First-principles data

Ni₃Pb₂Si (nickel lead silicide) (P6₃/mmc, #194); r²SCAN; density 9.75 g/cm³; cohesive energy 4.17 eV/atom; states at Fermi level 0.632 per eV per atom
ScMgZr₂O (scandium magnesium zirconium oxide) (P4/mmm, #123); r²SCAN; bulk modulus 113 GPa